First-principles data

| Compound | Space group | Case | Functional | Remark | Result |
|---|---|---|---|---|---|
| CdZnAsI | R3m | - | r²SCAN+rVV10 | - | volume 28.8 Å^3/atom |
| Sn3TeSe5 | R3, #146 | biaxially strained by -1.5% in the (0001) plane | DD-r²SCANH | - | calculated bandgap 0.97 eV |
| Zr3TaFe8 | R3m, #160 | - | r²SCAN | - | bulk resistivity times mean free path along the axis where the product is largest 16.4 ×10⁻¹⁶ Ω m²; transport spin polarization 9 % |
| ψ-Au3In2 | - | neutral Vac_{In} defect, In-rich conditions | r²SCAN | ends as Au on In's site beside a vacancy of Au | E_f (unrelaxed) 1.60 eV |